At the r2SCAN and r2SCAN+rVV10 level, Zn$_3$TeSe$_2$ [Cc] shows a n for E ∥ (θ = 52° from z, φ = 0° from x) of 2.632, a refractive index for polarisation parallel to the b-axis of 2.633 and a n for E ∥ (θ = 38° from z, φ = 180° from x) of 2.638.
According to r2SCAN and r2SCAN+rVV10, Ag$_2$GaSbSe$_4$ [I-4] has an ordinary index of refraction n$_o$ (E ⊥ c) of 3.021 and a n (E ∥ c) of 3.108.